Calculated properties

Formula	Symmetry	Functional	Volume of the unit cell [Å³]	Number of formula units Z
GaInSc₂N₄	I4/mmm, no. 139	MACE-MPA-0 (machine-learned potential)	184.2	2